Simulation summary

At the r2SCAN+rVV10 level, SrBi5O9 [P1] shows an energy lowering from the trial's own spin structure to the most stable one found, whether collinear or non-collinear of 0.0 meV per magnetic atom, a non-collinear energy gain ΔE at fixed cell and atomic positions of 0.0 meV per magnetic atom, an energy gain of noncollinear order over the lowest collinear state of 0.0 meV per magnetic atom, an energy lowering from the most stable planar or collinear to a non-coplanar spin structure of 0.0 meV per magnetic atom, an energy of the FM state above the lowest magnetic order (collinear or noncollinear) of 1 meV per magnetic atom and a net magnetization μ₀M with unconstrained spin directions of 0.00 T.